crystal; functional; remark; valence-band edge of the film above that of the substrate [eV]; conduction-band edge of the film above that of the substrate [eV]
monoclinic tricalcium tungstate (001)/hexagonal Ba4Ta2O9(0001) stack; r²SCAN+rVV10 with HSE06 band edges; -; -0.39; -1.38
Im-3 CoSb3(110) on F-43m YNiBi(110); r²SCAN+rVV10 with HSE06 band edges; -; -0.0921; 0.483
hexagonal tungsten diselenide (0001)/cubic magnesium oxide (100) stack; r²SCAN+rVV10 with HSE06 band edges; -; 0.94; -4.33
cubic cuprous oxide (110)/cubic potassium auride oxide (110) stack; r²SCAN+rVV10 with HSE06 band edges; -; 0.305; 0.850
hexagonal beryllium oxide (10-10)/trigonal Mg4Ta2O9(0001) stack; r²SCAN+rVV10 with HSE06 band edges; -; -0.764; 2.94
cubic silver bromide (111)/cubic indium phosphide (111)A stack, fit 4; r²SCAN+rVV10 with HSE06 band edges; -; -0.746; -0.184
orthorhombic strontium metavanadate (001)/cubic strontium fluoride (110) stack; r²SCAN+rVV10 with HSE06 band edges; -; 1.94; -2.93
tetragonal InGaP2(112) [zincblende (110)]/tetragonal AlInAs2(112) [zincblende (110)] stack, fit 2; r²SCAN+rVV10 with dielectric-dependent hybrid r²SCAN band edges; not checked against measurements; -0.18; 0.13